Computed values

According to DFT-PBE, Sc4Ir7Si6 (scandium iridium silicide) [Im-3m] has a magnetic moment of 0.00 μB/formula unit.